We ran HSE06 hybrid DFT on boron monosulfide (BS) (C2/m) and found that its calculated minimum direct energy gap is 3.41 eV.